Computed values

We ran r2SCAN on a (101)-oriented surface of tetragonal LaC₂ (outermost layer half a plane of La, subsurface C) and found that its WF is 1.72 eV.
We ran mBEEF on a (101̄0)-oriented surface of Hf₂AlB₆ (P6/mmm, #191) (18.5 Å thick film) and found that its WF is 4.46 eV.
We ran r2SCAN on a (001)-oriented surface of CaCrOTe₂ (C2/m, #12) (outermost layer Te, subsurface Ca) and found that its WF is 4.85 eV.
When a (001)-oriented surface of YCoGa₅ (P4/mmm, #123) (outermost layer YGa, subsurface 2 Ga) is calculated with r2SCAN, the WF is 3.38 eV.
When a (210)-oriented surface of WIr₂ (Pnma, #62) is calculated with r2SCAN, the WF is 5.14 eV.
When a (210)-oriented surface of ZrCrP (Pnma, #62) (outermost layer P, subsurface Zr) is calculated with r2SCAN, the WF is 4.00 eV.
We ran r2SCAN on a (001)-oriented surface of ZnGe₃As₂ (I4̄m2, #119) and found that its WF is 4.32 eV.
When the (120) surface of Ni4SnGe (Pmn21) (no spin) is calculated with r2SCAN, the WF is 4.70 eV.
When a (314̄2)-oriented surface of Ti₆VO₁₂ (R3̄, #148) is calculated with r2SCAN, the WF is 3.91 eV.
We ran r2SCAN on a (111)-oriented surface of Hf₂Se₃ (Fddd, #70) and found that its WF is 4.43 eV.
We ran r2SCAN on a (100)-oriented surface of Co₅Pt₂ (C2/m, #12) (8.0 Å thick film) and found that its WF is 4.55 eV.
When a (100)-oriented surface of Zr₈Pd₃Zn (P4/mmm, #123) (outermost layer half a plane of Zr₄Pd₂, subsurface Zr₄PdZn) is calculated with r2SCAN, the WF is 3.30 eV.
When a (101)-oriented surface of DyPd₂Ga (Pnma, #62) (outermost layer Dy, subsurface Dy and Pd₂Ga) is calculated with r2SCAN, the WF is 3.18 eV.
When a (110)-oriented surface of CsCl-type HfPd is calculated with r2SCAN, the WF is 3.95 eV.
When a (100)-oriented surface of MnRu (Pm3̄m, #221) (outermost layer Ru, subsurface Mn) is calculated with r2SCAN, the WF is 4.00 eV.
We ran r2SCAN on the (110) surface of ScBiSe (P4/nmm) (10.8 Å film) and found that its WF is 3.63 eV.
We ran r2SCAN on the (001) surface of MgPd3Al2 (P4/mmm) (ending in Mg over Pd) and found that its WF is 3.64 eV.
We ran r2SCAN on a (010)-oriented surface of Y₄Rh₃Zn (Pmmm, #47) (outermost layer Y₂Rh₂, subsurface Y₂RhZn) and found that its WF is 3.19 eV.
When a free-standing 2D crystal of TiTe (P4/nmm, #129) (2 layers thick) is calculated with HISS, the WF is 3.93 eV.
We ran r2SCAN on a (001)-oriented surface of Mo₂Pd₃ (I4/mmm, #139) and found that its WF is 4.20 eV.
When a (131)-oriented surface of Nb₂WCoB₃ (Cmcm, #63) is calculated with r2SCAN, the WF is 4.32 eV.
We ran r2SCAN on a (100)-oriented surface of Ho₄NiGa₁₂ (Im3̄m, #229) (outermost layer Ga, subsurface Ho₄Ga₂) and found that its WF is 3.45 eV.
We ran r2SCAN+D3(BJ)-ATM on a (101̄1)-oriented surface of La₂Pd₆Sn (P3̄m1, #164) (11.6 Å thick film) and found that its WF is 2.75 eV.
When a (113)-oriented surface of Rh₃PtAl₄ (P4/mmm, #123) is calculated with r2SCAN, the WF is 4.59 eV.